[r2SCAN] Pd3Zn (space group I4/mmm): cell volume V = 116.3 Å³, number of formula units Z = 2
[SevenNet-0 (machine-learned potential)] CaReF6 (space group R-3) (remark: doubtful): cell volume V (hexagonal axes, Z = 3) = 462.3 Å³, volume per atom = 19.26 Å³
[PBEsol] stannite Cu2ZnSiTe4: cell volume V (Z = 2) = 418.0 Å³
[PBEsol] L11 PtCu (space group R-3m): cell volume V (hexagonal axes, Z = 3) = 81.10 Å³
[PBEsol] ErSc3O6 (space group Ibca): cell volume V (80 atoms) = 985.6 Å³
[PBEsol] VW3Ge4Si4 (space group Imm2): cell volume V (Z = 2) = 335.1 Å³
[PET-OMAD-S (machine-learned potential)] TiAg (space group P-3m1): cell volume V = 66.63 Å³, number of atoms in the cell = 4, volume per atom = 16.66 Å³
[MACE-MPA-0 (machine-learned potential)] V3CoIr2 (space group C2/m): cell volume V (Z = 2) = 157.8 Å³
[MACE-MPA-0 (machine-learned potential)] FeCoPd (space group P3m1): cell volume V (3 atoms) = 39.26 Å³
[HSE06] Ge2O (space group P-3m1): cell volume V (Z = 1) = 43.11 Å³
[r²SCAN+rVV10] Sn2Nb2O7 (space group Cc): cell volume V = 612.9 Å³, number of formula units Z = 4
[PBEsol] Ga4AsSb3 (space group P3m1): cell volume V (8 atoms) = 216.3 Å³
[PET-MAD-S 1.6 (machine-learned potential)] beta-gallium oxide: cell volume V (Z = 4) = 210.1 Å³
[N12] Hf3V2C3N2 (space group I4/mmm): cell volume V = 209.4 Å³, number of atoms in the cell = 20
[rMS-RPBEl] Ta2NbSi2 (space group P4/mbm): cell volume V (Z = 2) = 157.1 Å³
[r²SCAN+U] Bi25MnO40 (space group C2): cell volume V = 2181 Å³, number of atoms in the cell = 132